Calculated properties

Sc3BN in R-3m; PBEsol with the coupling to phonons; linear specific heat coefficient: 10.13 mJ/(mol K²)
Ba2CaF6 in Immm, interstitial H; r²SCAN with HSE06 band edges; trap level E_t − E_v (+/-): 5.73 eV; trap depth E_c − E_t (+/-): 2.93 eV
Li2CoP2O7 in C2/c, #15; r²SCAN+U; average Bader volume per Li atom: 3.1 Å3; average Bader volume per Co atom: 12.4 Å3; average Bader volume per P atom: 2.9 Å3; average Bader volume per O atom: 17.4 Å3
GdCo2Si2 in P4/mmm, #123, on the lattice of GdIr2Si2; DFT-r2SCAN; D(E) averaged from about 0.4 eV below to about 0.4 eV above E_F: 0.636 states/eV per atom; spin polarisation near the Fermi level: 16.35 %; largest local spin magnetic moment μ_spin: 7.198 Bohr magnetons
Zn3GaRhO6 in R3m; DFT-r2SCAN; Zn 3d orbital occupancy per atom: 9.9; occupied Zn 3d band center relative to the valence band maximum: -5.67 eV; Ga 4s orbital occupancy per atom: 0.5; occupied Ga 4s band center relative to the valence band maximum: -8.10 eV; Ga 4p orbital occupancy per atom: 0.7; occupied Ga 4p band center relative to the valence band maximum: -6.02 eV
CuRh2O6 in Pnnm, #58; r²SCAN+U+rVV10; bulk modulus: 194 GPa
CuGaTeS in Cc, #9, nitrogen substituting for tellurium; r²SCAN with HSE06 band edges; acceptor ionization energy (0/-): 0.04 eV; trap depth E_c − E_t (0/-): 1.59 eV
RbNaSnF6 in P-31c; DFT-r2SCAN; E above hull: 20 meV atom⁻¹; energy of cohesion: 4.10 eV atom⁻¹; crystal density: 3.35 g/cc; E_form (SOC): -2.946 eV atom⁻¹
elpasolite Rb2NaScF6; DFT-r2SCAN; E above hull: 0.0 meV atom⁻¹; energy of cohesion: 4.78 eV atom⁻¹; crystal density: 3.72 g/cc
O as an interstitial at the interface of Y3Si5(0001) on Si(111), 1.3×10¹⁴ per cm²; DFT-r2SCAN (remark: another sort of site lies lower; an idealized interface; this method failed its lab check); segregation energy from bulk Si: -1.57 eV; energy of segregation to the interface from within Y3Si5: -1.02 eV; impurity energy in bulk Y3Si5 relative to bulk silicon: -0.55 eV; ΔΦ_Bn (doped − undoped): 0.09 eV
CsGaF4 in P4/mmm, #123; DFT-r2SCAN; volume per atom: 16.2 Å^3/atom
Cs4Hg2PAs in P-6m2; r²SCAN+SOC; ΔH_f: -0.25 eV atom⁻¹
CdInPS in R3m, #160, at 600 K; r²SCAN+rVV10; κ_L along a: 7.0 W/(m K); lattice thermal conductivity along the b axis: 7.0 W/(m K); LTC along the c-axis: 6.5 W/(m K)
CsFe2S3 in Cmcm, at 300 K; r²SCAN+rVV10; phonon frequency below which 50% of the heat is carried for a grain size of 100 nm: 72 cm⁻¹; phonon frequency below which 90% of the heat is carried for a grain size of 100 nm: 179 cm⁻¹
Hf9Mo4Ge in P6_3/mmc, #194; DFT-r2SCAN (remark: metallic, and in good metals electrons carry most of the heat); K/G: 2.26; longitudinal acoustic velocity: 4.34 km s⁻¹; transverse acoustic velocity: 2.29 km s⁻¹; average speed of sound: 2.56 km s⁻¹; T_D: 280 K; amorphous limit of the lattice thermal conductivity: 0.67 W/(m K)
Ta4NiGa in I422, #97; DFT-r2SCAN; Ta 5d orbital occupancy per atom: 4.0; Ta 5d-band center vs. E_F (occupied states): -2.01 eV; Ni 3d orbital occupancy per atom: 8.7; Ni 3d-band center vs. E_F (occupied states): -2.52 eV; Ga 4s orbital occupancy per atom: 1.1; Ga 4s-band center vs. E_F (occupied states): -7.63 eV
HfPtCuGa in F-43m, #216; DFT-r2SCAN; total DOS at the Fermi energy calculated with SOC: 0.29 per eV per atom
Sn2WSe2 in P6_3/mmc, #194; rev-vdW-DF2; magnetization M: 0.00 μB per atom
Mo4O4(PO4)5 in Cc, #9; r²SCAN+U; volume per atom: 14.4 Å^3/atom
AgNiTe4 in P2/m, #10; r²SCAN+rVV10; perceptual lightness L*: 87; redness (a*): 1; CIELAB yellow-blue coordinate b*: 4; chroma in the CIE L*a*b* colour space: 4
HfGeTe4 in Cmc2_1, #36; r²SCAN+rVV10 and r²SCAN; C11: 92.5 GPa; C12: 14.8 GPa; C13: 14.7 GPa; C22: 31.3 GPa; C23: 14.7 GPa; C33: 77.5 GPa
I4/mcm W5Si3(110) on F-43m AlP(110); r²SCAN+rVV10 (remark: this method failed a lab check: work of separation); ideal work of separation (W_sep): 2.25 J m⁻²
Ba3W2O9 in R-3c, #167, nitrogen substituting for oxygen, site 36f at -0.0 0.16 0.09, in the growth that favours it most; r²SCAN with HSE06 band edges (remark: further charges may be stable); formation energy in the 0 charge state with the Fermi level at the valence band maximum: 2.62 eV; formation energy in the -1 charge state with the Fermi level at the valence band maximum: 4.20 eV
LaZn3In in I4mm, #107; DFT-PBEsol; D(E) averaged from about 0.2 eV below to about 0.2 eV above E_F: 0.421 states/eV per atom; VRH shear modulus G: 31.46 GPa; Young's modulus E in the Hill approximation: 82.66 GPa; second-order elastic constant C11: 132.2 GPa; second-order elastic constant C12: 31.02 GPa; second-order elastic constant C13: 60.32 GPa
ScAsO3 in R3m, #160, at 600 K; DFT-r2SCAN; third-order anharmonic force in classically sampled thermal configurations as a percent of the harmonic force: 20; four-phonon percentage of the total scattering rate of heat-carrying phonons: 15; off-diagonal contribution to lattice thermal conductivity in percent: 5
ScTiSbO6 in P-31c, #163, magnesium substituting for scandium; DFT-HSE06; acceptor ionization energy (0/-): 0.72 eV; trap depth E_c − E_t (0/-): 3.72 eV
MnPd14Bi in P4/mmm, #123; DFT-r2SCAN; magnetization M: 0.39 μB per atom
ZrPtSe2Te2 in Cm, #8, 2D slab, 2 layers; r²SCAN+D3(BJ); mean NN distance: 2.617 Å; vertical distance between the top and bottom atoms: 9.782 Å; mean spacing of neighbouring layers: 6.339 Å
rock-salt SrO, rubidium substituting for strontium, 1 in 16; vdW-DF-cx; net μ_spin per cell: 0.996 Bohr magnetons; largest local spin magnetic moment μ_spin: 0.138 Bohr magnetons
Ta2WTe4Se2 in P3m1; r²SCAN+rVV10; average Bader volume per Ta atom: 15.6 Å3; average Bader volume per W atom: 15.8 Å3; average Bader volume per Te atom: 32.3 Å3; average Bader volume per Se atom: 28.1 Å3
Sr2GdPaO6 in Fm-3m, #225; r²SCAN shifted to the HSE06 gap; lowest photon energy with direct absorption coefficient α_dir ≥ 10 μm⁻¹: 6.03 eV; linear absorption coefficient (direct transitions, 589 nm): 0.00 per μm; maximum theoretical PV efficiency for a 0.5-micrometer-thick absorber (direct absorption only): 0.0 %
KPb2Br5 in I4/mcm, #140; r²SCAN and r²SCAN+rVV10; clamped-ion dielectric permittivity ε(∞): 4.62; ionic contribution to the dielectric constant: 23.8; optical index n: 2.15; refractive index anisotropy (Δn): 0.243; normal-incidence reflectivity from ε_∞: 0.133; electronic contribution to the polarizability: 32.2 Å³ per formula unit; vs measured: KPb2Br5 (monoclinic, P21/c): refractive index 2.247 (at 630 nm, greatest principal value)